{"formula": "As in place of Si at the interface of SiO2 on Si(001), rough model", "case": "1.69×10¹⁴ per cm²", "xc": "DFT-HSE06", "remark": "another sort of site lies lower; a nearly equal site gives another shift; includes band bending; an idealized interface; this method failed its lab check", "electron potential energy step due to the dopant, SiO2 side minus Si side [eV]": -0.39}
{"formula": "Al in place of Si at the interface of SiO2 on 4H-SiC(0001)", "case": "0.58×10¹⁴ per cm²", "xc": "DFT-r2SCAN", "remark": "includes band bending; an idealized interface; this method failed its lab check", "ΔV_dopant (electron energy, SiO2 − SiC) [eV]": 0.14}